Simulation summary

Crystal	Symmetry	Case	Theory	Lowest optical phonon at the zone centre (negative if imaginary) [cm⁻¹]
C4H3Cl2NS	P21/c	at 3 GPa	rVV10	26.70
PtZn3	P4/mmm	-	HSE	85.04
MgAu2Sn	Fm-3m	-	HISS+SOC	54.63
RbK3Na2Sb2	P3m1	-	r²SCAN	39.18